Computed values

DFT-PBEsol predicts that tetragonal Co1 Sc3 Zn2 (No. 123) has a magnetic moment of 0.1 μB per atom.
DFT-r2SCAN predicts that hexagonal Mo2 Ni3 P1 (No. 194) (remark: the magnetic order is undecided) has a magnetic moment of 0.2 μB per atom.